Sc$_2$InGaN$_4$ (Pm) | HSE06 | average Ga-site bond length (4 nearest neighbors) 1.992 Å